DFT results

r2SCAN+rVV10 run on C2/m BaBiO3(20-1) on R-3m NiBr2(0001) finished: work of separation = 0.24 J/m², shortest distance across = 3.49 Å, interface dipole = -1.17 eV
r2SCAN+rVV10 run on Bi2O2Se(101) with a KF(100) overlayer finished: work of separation = 0.410 J/m², shortest distance across = 2.55 Å, interface dipole = -0.817 eV
r2SCAN+rVV10 run on BAs(111)B with a PrH2(111) overlayer (remark: this method failed a lab check: work of separation) finished: work of separation = 1.74 J/m²
r2SCAN+rVV10 run on ZnTe(110) with a SrTiO3(110) overlayer, lattice match 2 finished: work of separation = 0.351 J/m², shortest distance across = 1.96 Å, interface dipole = -0.277 eV
r2SCAN+rVV10 run on Ge(111) with a K2PtCl6(111) overlayer finished: work of separation = 0.707 J/m², shortest distance across = 2.26 Å, interface dipole = 0.240 eV
r2SCAN+rVV10 run on Zr(0001) on a BiOCl(001) substrate (remark: this method failed its lab check) finished: work of separation = 1.78 J/m², work of adhesion (at most twice the metal's surface energy) = 1.78 J/m², contact angle = 95 degrees
r2SCAN+rVV10 run on AlInN2(010) [wurtzite (10-10)] with an orthorhombic BiVO4(010) overlayer finished: work of separation = 1.15 J/m², shortest distance across = 2.16 Å, interface dipole = 0.59 eV
r2SCAN+rVV10 run on V(110) on a TiAl-terminated Ti3AlC(001) substrate finished: work of separation = 3.59 J/m², work of adhesion (at most twice the metal's surface energy) = 3.59 J/m², contact angle = 76.9 degrees, spacing = 2.17 Å